Calculated properties

| Formula | Space group | Method | Result |
|---|---|---|---|
| Fe3Pt | P2/m | GGA-PBEsol | conventional cell volume 50.43 Å³; number of atoms in the cell 4 |
| CrTi₆C₄Al | P6̄m2, hexagonal | MACE-MPA-0 (machine-learned potential) | conventional cell volume (Z = 1) 150.2 Å³ |
| NbTiN₂ | R3̄m, rhombohedral | rev-vdW-DF2 | conventional cell volume (hexagonal axes, Z = 3) 122.1 Å³ |
| InAuCu₂ | Pmmn, orthorhombic | r²SCAN | conventional cell volume (Z = 2) 122.6 Å³ |
| RhSr₂O₄ | I4/mmm, tetragonal | GGA-PBEsol | conventional cell volume 187.4 Å³; number of formula units Z 2 |
| Pb₅Mg₃Se₂Te₆ | Cm, monoclinic | LDA | conventional cell volume (32 atoms) 1020 Å³; volume per atom 31.88 Å³ |
| BaCaMg2 | P4/mmm | HSE | conventional cell volume 146.1 Å³; number of atoms in the cell 4 |
| KCuTe | P63/mmc | r2SCAN+rVV10 | conventional cell volume (6 atoms) 167.8 Å³; volume per atom 27.96 Å³ |
| GaAg₂BaS₄ | I4̄2m, tetragonal | r²SCAN | conventional cell volume 367.8 Å³; number of atoms in the cell 16 |
| CuAuPt₄ | P4/mmm, tetragonal | r2SCAN+rVV10 | conventional cell volume (6 atoms) 88.99 Å³ |
| GaCuTi₆ | P4/mmm, tetragonal | r²SCAN | conventional cell volume (8 atoms) 129.1 Å³ |
| LiZnP | F-43m | r²SCAN | conventional cell volume (Z = 4) 185.8 Å³ |
| Li7O2N | R3m | HSE | conventional cell volume (hexagonal axes) 249.3 Å³; number of atoms in the cell 30 |
| HgMgSeTe | Pmn21 | GGA-PBEsol | conventional cell volume (8 atoms) 242.4 Å³ |
| GaIn₄N₂Sb₃ | R3m, rhombohedral | r2SCAN+D3(BJ)-ATM | conventional cell volume (hexagonal axes, 30 atoms) 747.6 Å³ |
| Cu3Au-type Cu₃Pd | - | r²SCAN | conventional cell volume 49.56 Å³; number of atoms in the cell 4 |
| ZnMgTe₂ | P4̄m2, tetragonal | r2SCAN+rVV10 | conventional cell volume 122.8 Å³; number of formula units Z 1 |
| NiSO₄ | Cmcm, orthorhombic | B3LYP | conventional cell volume 267.8 Å³; number of atoms in the cell 24; volume per atom 11.16 Å³ |
| ZnHgS₂ | R3m, rhombohedral | LDA | conventional cell volume (hexagonal axes, 12 atoms) 256.9 Å³ |
| Ti2TaSb | P4/mmm | r²SCAN | conventional cell volume (Z = 1) 71.96 Å³; volume per atom 17.99 Å³ |
| ReNaBr₆ | C2/m, monoclinic | r2SCAN+rVV10 | conventional cell volume (16 atoms) 466.4 Å³ |
| PuIn5 | Cmmm | r²SCAN | conventional cell volume (Z = 2) 305.9 Å³ |
| Co₄Ta₃Ge₄ | Immm, orthorhombic | PET-OMat-S (machine-learned potential) | conventional cell volume 307.1 Å³; number of atoms in the cell 22 |
| LaVSe4 | I41/a | PET-OMAD-S (machine-learned potential) | conventional cell volume 631.4 Å³; number of atoms in the cell 24 |
| Sr5Pt3 | P4/ncc | r²SCAN | conventional cell volume 971.5 Å³; number of atoms in the cell 32 |
| Pd₂LaGeSi | I4mm, tetragonal | HSE | conventional cell volume 187.8 Å³; number of formula units Z 2 |
| Pt₃Ho | Pm3̄m, cubic | GGA-PBEsol | conventional cell volume (4 atoms) 66.28 Å³ |
| Sn₂CTe₆ | C222, orthorhombic | GGA-PBEsol | conventional cell volume (18 atoms) 754.4 Å³ |
| SnCuCo₂ | Fm3̄m, cubic | GGA-PBEsol | conventional cell volume 201.0 Å³; number of atoms in the cell 16 |
| HfCu | P4/nmm | GGA-PBEsol | conventional cell volume 65.32 Å³; number of formula units Z 2 |
| Li₉NSe₃ | Pm3̄m, cubic | HSE | conventional cell volume 183.1 Å³; number of atoms in the cell 13 |
| Al₄HgMg₃Se₁₀ | C2, monoclinic | r²SCAN | conventional cell volume 936.4 Å³; number of atoms in the cell 36 |